DFT results

| Formula | Symmetry | System | Theory | Remark | Result |
|---|---|---|---|---|---|
| FeIn<sub>5</sub>Y | P4/mmm | - | DFT (PBEsol) | - | average DOS within approximately ±0.4 eV of the Fermi level 0.472 states/eV per atom; Hill shear modulus 41.08 GPa; E<sub>Hill</sub> 103.4 GPa; maximum site-projected spin moment 1.809 μB; Poisson's ratio ν<sub>H</sub> in the Hill approximation 0.259; polycrystalline longitudinal sound velocity 4.019 km s⁻¹ |
| CoNiS<sub>2</sub> | P-4m2 | - | hybrid DFT (HSE06) | doubtful: the cells may be in different spin or electronic states, so their differences needn't come from the stated change | average DOS within approximately ±0.4 eV of the Fermi level 0.203 states/eV per atom; spin polarisation in the vicinity of the Fermi level -57.60 %; maximum site-projected spin moment 2.426 μB |
| Mo<sub>2</sub>Ru<sub>4</sub>Si<sub>5</sub>Ti | I4/mmm | - | HISS | - | average DOS within approximately ±0.4 eV of the Fermi level 0.365 states/eV per atom |
| NbRu2RhAl2 | #99 | silver at the ruthenium position (14-fold site), substitution level 1/8 | AM05 | - | average DOS within approximately ±0.4 eV of the Fermi level 0.578 states/eV per atom |